[SevenNet-0 (machine-learned potential)] intermetallic ZrNbGa (space group No. 139): volume of the unit cell = 231.4 Å³, number of formula units Z = 4, volume per atom = 19.28 Å³
[r2SCAN] V4SiS8 (space group No. 216) (remark: doubtful): cell volume V = 889.8 Å³, number of formula units Z = 4, volume per atom = 17.11 Å³
[PBEsol] Y2Pd6B (yttrium palladium boride) (space group No. 225): unit-cell volume (Z = 4) = 568.1 Å³
[r2SCAN] Rb2O (space group Pnma): conventional cell volume (12 atoms) = 285.4 Å³, volume per atom = 23.78 Å³
[r²SCAN+rVV10] UO2(SeO3) (space group No. 11): volume of the unit cell = 207.2 Å³, number of formula units Z = 2, volume per atom = 14.80 Å³
[PBEsol+D3(BJ)] ZnPSe3 (space group R-3): volume of the unit cell (hexagonal axes, 30 atoms) = 641.2 Å³
[Stillinger-Weber (force field)] CdZn5STe3Se2 (space group No. 8): cell volume V (Z = 2) = 619.8 Å³
[r2SCAN] Cs2NaCrF5 (cesium sodium chromium fluoride) (space group No. 123): unit cell volume (Z = 1) = 169.1 Å³, volume per atom = 18.79 Å³
[HSE06] intermetallic Pd4NiAgIn6 (space group No. 139): unit cell volume = 420.0 Å³, number of formula units Z = 2
[MACE-MPA-0 (machine-learned potential)] AuInI4 (gold indium iodide) (space group No. 82): volume of the conventional unit cell (12 atoms) = 560.2 Å³
[r2SCAN] KAsH2 (space group Cm): unit-cell volume = 172.4 Å³, number of formula units Z = 2
[MACE-MPA-0 (machine-learned potential)] SrLi3AuSb2 (space group R3m): conventional cell volume (hexagonal axes, Z = 3) = 470.3 Å³
[PBEsol] TaVW2 (space group Fm-3m): cell volume (Z = 4) = 246.0 Å³
[r2SCAN] intermetallic Ni2Pt (space group No. 139): cell volume V = 221.2 Å³, number of formula units Z = 6
[PET-OMat-S (machine-learned potential)] intermetallic Ta3In (space group No. 65): unit cell volume = 153.8 Å³, number of atoms in the cell = 8
[PBEsol] Ba3GeO4 (space group No. 123): unit-cell volume (Z = 1) = 152.8 Å³